Computed values

In2GaAlP3Bi [Cm]
functional: r2SCAN meta-GGA
remark: doubtful: the gap is so narrow that the bands may be inverted
directionally averaged hole effective mass (harmonic mean): 0.094 m₀

rhombohedral Cl$_{6}$LiNa$_{2}$Rh [R3]
functional: DFT (PBEsol)
remark: doubtful
directionally averaged hole effective mass (harmonic mean): 3.859 m₀

layered perovskite K$_{2}$O$_{7}$SrTa$_{2}$, -3% [110] uniaxial strain, lateral dimensions fixed
functional: r2SCAN meta-GGA
directionally averaged hole effective mass (harmonic mean): 1.948 m₀
strain energy per atom: 11.23 meV per atom
uniaxial stress (+ tensile, − compressive): -8.580 GPa

monoclinic In$_{2}$S$_{2}$Se$_{3}$ [Cm]
functional: DFT (PBEsol)
remark: doubtful
directionally averaged hole effective mass (harmonic mean): 0.649 m₀

cubic Cs$_{3}$HO$_{4}$Se [P-43m]
functional: AM05
directionally averaged hole effective mass (harmonic mean): 0.620 m₀
Voigt–Reuss–Hill shear modulus: 9.33 GPa
Young's modulus E in the Hill approximation: 23.63 GPa
elastic modulus C$_{11}$: 28.76 GPa
elastic modulus C$_{12}$: 10.94 GPa

trigonal Bi$_{4}$Sb$_{2}$Se$_{3}$ [P-3m1]
functional: PBEsol+D3(BJ)
directionally averaged hole effective mass (harmonic mean): 0.064 m₀

monoclinic O$_{9}$Pb$_{3}$SnTiZr [Cm], -1.5% isotropic strain within the (010) plane
functional: DFT (PBEsol)
directionally averaged hole effective mass (harmonic mean): 0.656 m₀
strain energy per atom: 4.584 meV per atom
average in-plane stress (σ$_{xx}$ + σ$_{yy}$)/2 (tensile > 0): -3.398 GPa

monoclinic Br$_{4}$I$_{2}$IrLiRb$_{2}$ [C2/m]
functional: DFT-LDA
remark: doubtful
directionally averaged hole effective mass (harmonic mean): 2.252 m₀

rhombohedral ClF$_{2}$K [R-3m]
functional: r2SCAN meta-GGA
remark: doubtful
directionally averaged hole effective mass (harmonic mean): 3.376 m₀

trigonal AlF$_{6}$InSr [P312]
functional: DFT (PBEsol)
directionally averaged hole effective mass (harmonic mean): 1.711 m₀
Voigt–Reuss–Hill shear modulus: 5.85 GPa
Young's modulus E in the Hill approximation: 16.56 GPa
elastic modulus C$_{11}$: 66.31 GPa
elastic modulus C$_{12}$: 60.35 GPa

rhombohedral AlInSe$_{6}$Zn$_{3}$ [R3], +1.5% isotropic strain within the (0001) plane
functional: r2SCAN+D3(BJ)
directionally averaged hole effective mass (harmonic mean): 0.518 m₀

rhombohedral Ca$_{3}$GeN$_{3}$ [R-3]
functional: DFT (PBEsol)
directionally averaged hole effective mass (harmonic mean): 1.391 m₀
Voigt–Reuss–Hill shear modulus: 54.23 GPa
Young's modulus E in the Hill approximation: 132.8 GPa
elastic modulus C$_{11}$: 159.9 GPa
elastic modulus C$_{12}$: 42.09 GPa